Calculations on gamma-InSe [R3m] (-3% uniaxial strain along [1-100]) with HSE06+D3 yield a calculated band gap of 1.4 eV. In the lab, unstrained InSe (γ, R3m) shows a band gap of 1.25 eV (single crystal, 298 K, PL peak energy, exfoliated multilayer flake about 20 nm thick, photoluminescence).

Calculations on LaYCu2O4 [P-6m2] (2 + 2 superlattice) with HSE yield a calculated band gap of 3.9 eV.

Calculations on AlGa$_{3}$Sb$_{3}$As [No. 6] with TM yield a calculated band gap of 0.0 eV.

Calculations on Lu$_{2}$AsTe [No. 164] with optB86b-vdW yield a calculated band gap of 0.0 eV.

Calculations on Li5Se [P-62m] (on the lattice of Ag5Se) with GGA-PBEsol yield a calculated band gap of 0.0 eV.

With r²SCAN, we obtain for β-dichromium nitride [No. 162] (-0.8% uniaxial strain along [0001]) a calculated band gap of 0.0 eV. In the lab, unstrained Cr2N (P-31m) shows a band gap of 0 eV (metallic, no gap).

With HSE, we obtain for SnSrSi$_{5}$N$_{8}$ [No. 31] a calculated band gap of 3.1 eV.

With HSE, we obtain for C$_{14}$H$_{10}$BrMnN$_{2}$O$_{3}$S [No. 2] a calculated band gap of 3.1 eV.

Calculations on Rb$_{4}$P$_{2}$S$_{6}$·6H$_{2}$O [No. 14] with HSE yield a calculated band gap of 4.5 eV.

With HSE, we obtain for NaPbVF6 [P-31c] a calculated band gap of 3.5 eV.

With DFT-LDA, we obtain for CdAuNi$_{2}$ [No. 123] (-1% uniaxial strain along [100]) a calculated band gap of 0.0 eV.

With r²SCAN, we obtain for Al$_{5}$Cu [No. 123] a calculated band gap of 0.0 eV.

Calculations on MgInGaO4 [P4122] with r²SCANh yield a calculated band gap of 3.8 eV.

Calculations on PtFe$_{3}$Hf$_{4}$ [No. 47] (spins ferromagnetic) with GGA-PBEsol yield a calculated band gap of 0.0 eV.

With evGW@r²SCAN, we obtain for Ga3AlSb4 [Amm2] a calculated band gap of 1.1 eV.

Calculations on Sb$_{2}$TeS$_{2}$ [No. 160] with HSE yield a calculated band gap of 1.1 eV.

With DD-RSH-CAM with spin-orbit coupling, we obtain for Sc$_{2}$Ge$_{2}$TeF$_{13}$ [No. 2] a calculated band gap of 4.2 eV.

Calculations on RuPtO$_{4}$ [No. 14] with r²SCAN yield a calculated band gap of 0.4 eV.

With r²SCAN, we obtain for BeCdO$_{2}$ [No. 122] a calculated band gap of 1.9 eV.

Calculations on Au$_{2}$Ca$_{3}$Ge$_{4}$ [No. 12] with r²SCAN yield a calculated band gap of 0.0 eV.

With HSE, we obtain for In2Ga5P7 [R3m] a calculated band gap of 1.8 eV.

With GFN1-xTB (tight binding), we obtain for AlB$_{3}$PAs$_{3}$ [No. 6] a calculated band gap of 0.4 eV.

Calculations on Ag$_{8}$Pd$_{3}$ [No. 12] with WC yield a calculated band gap of 0.0 eV.

Calculations on MnTlAs$_{3}$S$_{6}$ [No. 159] with HSE yield a calculated band gap of 2.5 eV.